Formula & Symmetry & Functional & Result \\
\hline
Cs3Sb & P63/mmc & r2SCAN meta-GGA & conventional cell volume (Z = 2) 450.3 Å³ \\
Li1 Ru2 Ta1 & Fm-3m, #225 & r2SCAN meta-GGA & conventional cell volume (Z = 4) 224.0 Å³ \\
BaLa5Te8 & I-4 & r²SCAN+rVV10 & conventional cell volume (Z = 2) 929.3 Å³ \\
alpha-Ti$_{2}$O$_{3}$ & - & PET-OMat-S (machine-learned potential) & conventional cell volume (hexagonal axes) 317.7 Å³; number of formula units Z 6 \\